iron(II,III) oxide (100)/monoclinic gallium oxide (100) interface by r2SCAN+rVV10 (remark: this method failed a lab check: work of separation) → work of separation (WoS) 1.78 J/m2
Cu3Co in #139 by MACE-MPA-0 (machine-learned potential) → softest optical mode frequency at q = 0 (negative if unstable) 157.0 cm⁻¹
ordered Cs0.5K0.5TlI2 in #10 by r2SCAN+rVV10 → shortest Tl–I bond length 3.46 angstrom, shortest K–I bond length 3.59 angstrom, shortest Cs–I bond length 3.70 angstrom
amorphous Ge5Te66Se29 by r2SCAN+rVV10 (remark: a learned potential made the glass) → harmonic heat capacity at 100 K 0.183 kJ/(kg K), harmonic heat capacity at 150 K 0.203 kJ/(kg K), harmonic heat capacity at 200 K 0.212 kJ/(kg K), harmonic heat capacity at 250 K 0.216 kJ/(kg K), harmonic heat capacity at 300 K 0.219 kJ/(kg K), harmonic heat capacity at 400 K 0.222 kJ/(kg K)
LiAu3TiTe4 in P-43m by r2SCAN+rVV10 → theoretical Eg^dir (with SOC) 1.27 eV
ordered Hf0.5Ti0.5CuSn2 in #99 by r²SCAN → absorptive part of the interband relative permittivity at 3 eV 20, absorptive part of the interband relative permittivity at 5 eV 10
TlNaK2P2 in #72 by r2SCAN+rVV10 → mean atoms-in-molecules (AIM) basin volume for K 23.8 Å³, mean atoms-in-molecules (AIM) basin volume for Na 9.8 Å³, mean atoms-in-molecules (AIM) basin volume for Tl 24.9 Å³, mean atoms-in-molecules (AIM) basin volume for P 41.5 Å³
TiYO3F in #12 by r²SCAN → shortest Ti–O bond length 1.83 angstrom, shortest Y–O bond length 2.17 angstrom, shortest Y–F bond length 2.26 angstrom
Pt2Pd3Mn3 in #65 by r²SCAN → Mn 3d partial density of states at the Fermi level per eV per Mn atom 0.19, Pd 4d partial density of states at the Fermi level per eV per Pd atom 0.37, Pt 5d partial density of states at the Fermi level per eV per Pt atom 0.41
Sc2Se3O9 in #176, self-trapped electron polaron by r²SCAN → E_trap 0.52 eV, energy level below the conduction band minimum 2.92 eV, energy cost of the lattice distortion 2.40 eV
layered RhLiO2 by r2SCAN shifted to the HSE06 gap → refractive index n (λ → ∞) 2.39, high-frequency dielectric constant 5.70, 589 nm refractive index 2.50, double refraction at long wavelengths 0.280, birefringence at a wavelength of 589 nm 0.321, νd 15
ZrxRu1−xO2 (x = 0.938) in #14, substitutionally disordered alloy by r²SCAN → average zirconium–oxygen nearest-neighbour (NN) separation 2.16 angstrom, average ruthenium–oxygen nearest-neighbour (NN) separation 2.15 angstrom
MnSnO5P in #2 by r2SCAN+U → V/N 11.7 Å3/atom
In3CuPt4Ba2 in #115 by r²SCAN → DOS at the Fermi level 0.48 per eV per atom
tungsten ditelluride (001) on a triclinic HZO (110) [baddeleyite (110)] substrate by r2SCAN+rVV10 with HSE06 band edges (remark: this method failed a lab check: a barrier's change between two metals on one substrate) → barrier height ΦBn 3.27 eV, barrier height ΦBp 2.09 eV
NbCrMn in Imma by r²SCAN → energy above the hull (EAH) 92 meV per atom, cohesive energy 4.31 eV per atom, ρ_calc 7.94 g/cm^3